When Si in Ibam is calculated with PBE, the conventional cell volume (12 atoms) is 219.6 Å³ and the volume per atom is 18.30 Å³.

We ran PET-OMAD-S (machine-learned potential) on tetragonal barium fluoride in P4/nmm and found that its conventional cell volume (6 atoms) is 106.7 Å³.

When tetragonal Co2TaSi2 in I4/mmm is calculated with HSE06, the conventional cell volume is 123.1 Å³ and the number of formula units Z is 2.

When B2 TiCo in Pm-3m is calculated with PBEsol, the conventional cell volume (Z = 1) is 25.44 Å³.

When rhombohedral indium monotelluride in R-3m is calculated with r2SCAN+rVV10, the conventional cell volume (hexagonal axes, Z = 6) is 432.7 Å³.

When orthorhombic Na3AlAs2 in Ibam is calculated with r2SCAN, the conventional cell volume (24 atoms) is 577.9 Å³.

We ran r2SCAN on Ni6Cu2Ga in P42/mnm and found that its conventional cell volume (18 atoms) is 196.9 Å³.

When trigonal GeSb4STe6 in P-3m1 is calculated with rev-vdW-DF2, the conventional cell volume (Z = 1) is 364.8 Å³.

We ran r2SCAN on Ba3LaAg4 in P4/mmm and found that its conventional cell volume is 258.6 Å³ and its number of atoms in the cell is 8.

When trigonal PtGe4 in P3121 is calculated with PBEsol, the conventional cell volume (15 atoms) is 266.4 Å³.

When cubic AlPb3 in Pm-3m is calculated with PET-OMAD-S (machine-learned potential), the conventional cell volume is 110.4 Å³ and the number of formula units Z is 1.

We ran PBEsol on cubic CuAl in P213 and found that its conventional cell volume (8 atoms) is 106.6 Å³.

When trigonal BaSr2GeBr2 in P-3m1 is calculated with r2SCAN+rVV10, the conventional cell volume is 191.2 Å³, the number of formula units Z is 1 and the volume per atom is 31.87 Å³.

When tetragonal ScAl4As5 in I-4 is calculated with r2SCAN, the conventional cell volume (Z = 2) is 479.3 Å³ and the volume per atom is 23.97 Å³.

When BaC2 in Cmmm is calculated with r2SCAN, the conventional cell volume (6 atoms) is 117.4 Å³.

We ran r2SCAN on orthorhombic HfNi in Pnma and found that its conventional cell volume is 128.2 Å³ and its number of formula units Z is 4.